Computed values

[r2SCAN meta-GGA] Mn₅Fe₅Si₆ (#38): average vacancy-set energy = 1.11 eV
[r2SCAN meta-GGA] BaYMg17 (R3m): average vacancy-set energy = 1.10 eV